Formula & Space group & Case & Method & Remark & Result \\
\hline
monoclinic TlTiVCl$_6$ & No. 15 & - & r2SCAN+U+rVV10 & - & VBM-referenced center of mass of the occupied V 3d partial DOS -0.90 eV; per-atom electron population of the occupied Cl(3p) states 5.5; VBM-referenced center of mass of the occupied Cl 3p partial DOS -3.73 eV \\
rhombohedral Ta$_6$MnAl$_6$ & No. 166 & - & r²SCAN & - & d(log moment)/d(log volume) 1.21; K 172 GPa \\
Th2Zn17-type Y$_2$Co$_{17}$ & - & - & r²SCAN & - & plasma frequency 3.71 eV; root-mean-square Fermi velocity 2.69 ×10⁵ m/s; product of resistivity and mean free path 15.5 ×10⁻¹⁶ Ω m²; ω$_p$,min 3.61 eV; largest intraband plasma frequency 3.90 eV; resistivity × MFP along the best axis 14.3 ×10⁻¹⁶ Ω m² \\
trigonal Y$_2$ZnGa$_3$ & No. 156 & (11$\bar{2}$0) surface, 8.7 Å film & PBEsol & - & γ$_{surf}$ 1.4 J/m² \\
triclinic Pd$_4$Cu$_5$Si & No. 2 & - & r²SCAN & - & reflectivity at 450 nm 55 %; reflectivity at 550 nm 61 %; reflectivity at 633 nm 64 %; reflectivity at 650 nm 65 % \\
tetragonal Y$_2$Pd$_3$ZnGe$_4$ & No. 115 & - & r²SCAN & - & Y 4d contribution to N(E$_F$) in states per eV per Y atom 0.39; Pd 4d contribution to N(E$_F$) in states per eV per Pd atom 0.18; Zn 3d contribution to N(E$_F$) in states per eV per Zn atom 0.012; Ge 4s contribution to N(E$_F$) in states per eV per Ge atom 0.028; Ge 4p contribution to N(E$_F$) in states per eV per Ge atom 0.30 \\
β-Ga2O3/β-Al0.25Ga1.75O3 on β-Al0.25Ga1.75O3(010) & - & - & a dielectric-dependent hybrid+SOC & this method failed a lab check: barrier for holes & hole barrier from the first layer into the second layer -0.030 eV \\
orthorhombic Zn$_3$As$_2$O$_6$ & No. 55 & - & r²SCAN & - & frequency of the strongest IR mode 670 cm^-1; integrated molar absorption coefficient of the strongest IR band 773 km/mol; infrared intensity sum 5659 km/mol; max. polar LO freq. 782 cm^-1 \\
tetragonal BaAg$_2$Sn$_2$ & No. 139 & - & r²SCAN & - & highest phonon frequency ω$_{max}$ 160 cm^-1; phonon band center 91 cm^-1; Debye temperature from the mean phonon frequency 175 K; largest gap in the phonon spectrum 9 cm^-1; ZPVE 16.9 meV/atom; heat capacity per unit mass at constant volume and 298 K 0.207 J g⁻¹ K⁻¹ \\
hexagonal LaPt$_3$Al$_2$ & No. 191 & - & r2SCAN+SOC & - & average DOS within approximately ±0.2 eV of the Fermi level 0.308 states/eV per atom \\
monoclinic Sr$_2$GeO$_4$ & No. 14 & point defect H$_{i}$ & DD-RSH-CAM & - & (+/-) level relative to the valence band maximum 5.46 eV; (+/-) level's depth below the conduction band minimum 2.03 eV \\
PtPdGe2Si2 & R-3m & - & PBEsol+DMFT & - & maximum PM-phase persistent d-shell moment 0.011 μ_B; highest instantaneous on-site magnetic moment of the d electrons 0.797 μ_B; quasiparticle mass enhancement 1.005 \\
monoclinic BaPd$_8$O$_{16}$ & No. 7 & - & r²SCAN & - & volume per atom 12 Å^3/atom \\
monoclinic TaMnSe$_5$ & No. 11 & - & PBEsol+DMFT & not the ground state & maximum PM-phase persistent d-shell moment 3.658 μ_B; highest instantaneous on-site magnetic moment of the d electrons 3.814 μ_B \\
orthorhombic Y$_2$ScCu$_4$Ge$_4$ & No. 71 & - & r²SCAN & - & imaginary dielectric function ε$_2$ (interband only) at 3 eV 17; imaginary dielectric function ε$_2$ (interband only) at 5 eV 9.0 \\
tetragonal Na$_5$Sm$_4$Si$_4$O$_{16}$F & No. 82 & - & r²SCAN & - & per-atom electron population of the occupied F(2p) states 5.6; VBM-referenced center of mass of the occupied F 2p partial DOS -3.23 eV \\